Computed values

formula  space group  theory  result
CaRu2Sb2  I4/mmm  r2SCAN meta-GGA  colour CIELAB (L*) 73; colour CIELAB (a*) -1; colour CIELAB (b*) 8; colour CIELAB (C*) 8
Pt4SnSb3  Pmm2  r2SCAN meta-GGA  colour CIELAB (L*) 85; colour CIELAB (b*) 6; colour CIELAB (C*) 6
Ca4La2Bi3O2  I4/mmm  r²SCAN+rVV10  colour CIELAB (L*) 66; colour CIELAB (a*) -5; colour CIELAB (b*) 1; colour CIELAB (C*) 5
Zr4NbZn3  P4/mmm  r2SCAN meta-GGA  colour CIELAB (L*) 78; colour CIELAB (a*) -1; colour CIELAB (b*) 0.00; colour CIELAB (C*) 1
Pd5Au2Al  I4/mmm  r2SCAN meta-GGA  colour CIELAB (L*) 84; colour CIELAB (a*) 0.00; colour CIELAB (b*) 5; colour CIELAB (C*) 5
Ca3AgIn12  P4/mmm  r2SCAN meta-GGA  colour CIELAB (L*) 93; colour CIELAB (a*) -1; colour CIELAB (b*) 2; colour CIELAB (C*) 2
Zn8Al  I4/mmm  r2SCAN meta-GGA  colour CIELAB (L*) 91; colour CIELAB (a*) 0.00; colour CIELAB (b*) -3; colour CIELAB (C*) 3
Cu5SeS2  I4/mmm  r²SCAN+rVV10  colour CIELAB (L*) 65; colour CIELAB (a*) 0.00; colour CIELAB (b*) -6; colour CIELAB (C*) 6
Y3MgNi2  P4/mmm  r2SCAN meta-GGA  colour CIELAB (L*) 74; colour CIELAB (a*) -1; colour CIELAB (b*) 2; colour CIELAB (C*) 2
MgZr3C  Cmcm  r2SCAN meta-GGA  colour CIELAB (L*) 71; colour CIELAB (a*) 7; colour CIELAB (b*) 1; colour CIELAB (C*) 7
Ta4Sn  C2/m  r2SCAN meta-GGA  colour CIELAB (L*) 79; colour CIELAB (a*) 0.00; colour CIELAB (b*) 3; colour CIELAB (C*) 3
SmIrSi3  I4mm  r2SCAN meta-GGA  colour CIELAB (L*) 78; colour CIELAB (a*) 2; colour CIELAB (b*) 1; colour CIELAB (C*) 2
LaCu2Ga  R-3m  r2SCAN meta-GGA  colour CIELAB (L*) 78; colour CIELAB (a*) 4; colour CIELAB (b*) 8; colour CIELAB (C*) 8
Chevrel-phase TmMo6S8  -  r2SCAN meta-GGA  colour CIELAB (L*) 74; colour CIELAB (a*) -1; colour CIELAB (b*) 7; colour CIELAB (C*) 7
CaPd5In2  Immm  r2SCAN meta-GGA  colour CIELAB (L*) 82; colour CIELAB (a*) -1; colour CIELAB (b*) 5; colour CIELAB (C*) 5
Y4NSe2S  P2/m  r2SCAN meta-GGA  colour CIELAB (L*) 70; colour CIELAB (a*) 4; colour CIELAB (b*) 36; colour CIELAB (C*) 36
SrPdBN  P4/nmm  r2SCAN meta-GGA  colour CIELAB (L*) 64; colour CIELAB (a*) 2; colour CIELAB (b*) 2; colour CIELAB (C*) 3
SrRh2SiAs  I4mm  r2SCAN meta-GGA  colour CIELAB (L*) 74; colour CIELAB (a*) 2; colour CIELAB (b*) 3; colour CIELAB (C*) 4
Y2TaPd9  P4/mmm  r2SCAN meta-GGA  colour CIELAB (L*) 81; colour CIELAB (a*) 1; colour CIELAB (b*) 4; colour CIELAB (C*) 4
Ba2MgPd4Bi3  P-4m2  r²SCAN+rVV10  colour CIELAB (L*) 74; colour CIELAB (a*) 5; colour CIELAB (b*) 15; colour CIELAB (C*) 16
NiAu2Bi4  R-3m  r²SCAN+rVV10  colour CIELAB (L*) 87; colour CIELAB (a*) 0.00; colour CIELAB (b*) 0.00; colour CIELAB (C*) 0.00
Ta14NbMo  Cmmm  r2SCAN meta-GGA  colour CIELAB (L*) 71; colour CIELAB (a*) 6; colour CIELAB (b*) -3; colour CIELAB (C*) 6
VNiRuGa  F-43m  r2SCAN meta-GGA  colour CIELAB (L*) 77; colour CIELAB (a*) 1; colour CIELAB (b*) -4; colour CIELAB (C*) 4
Sc2Cu2Al  P4/mbm  r2SCAN meta-GGA  colour CIELAB (L*) 79; colour CIELAB (a*) -3; colour CIELAB (b*) 0.00; colour CIELAB (C*) 3
VNiAl  Cmcm  r2SCAN meta-GGA  colour CIELAB (L*) 78; colour CIELAB (a*) -2; colour CIELAB (b*) 4; colour CIELAB (C*) 4
Sc6PdAu5  Cmmm  r2SCAN meta-GGA  colour CIELAB (L*) 64; colour CIELAB (a*) 19; colour CIELAB (b*) 11; colour CIELAB (C*) 22
In4Bi5  C2/m  r²SCAN+rVV10  colour CIELAB (L*) 96; colour CIELAB (a*) 0.00; colour CIELAB (b*) 0.00; colour CIELAB (C*) 0.00
Cu6Zn  R-3  r2SCAN meta-GGA  colour CIELAB (L*) 89; colour CIELAB (a*) 3; colour CIELAB (b*) 9; colour CIELAB (C*) 10
Pd5Si  C2/m  r2SCAN meta-GGA  colour CIELAB (L*) 83; colour CIELAB (a*) 0.00; colour CIELAB (b*) 5; colour CIELAB (C*) 5
MgCuAu2  P4/mmm  r2SCAN meta-GGA  colour CIELAB (L*) 87; colour CIELAB (a*) 3; colour CIELAB (b*) 1; colour CIELAB (C*) 3
Ba2AgIn4Ga3  P-4m2  r2SCAN meta-GGA  colour CIELAB (L*) 81; colour CIELAB (a*) 2; colour CIELAB (b*) -1; colour CIELAB (C*) 2
Ti2Ni2Sn  P4/mbm  r2SCAN meta-GGA  colour CIELAB (L*) 80; colour CIELAB (a*) 3; colour CIELAB (b*) 1; colour CIELAB (C*) 3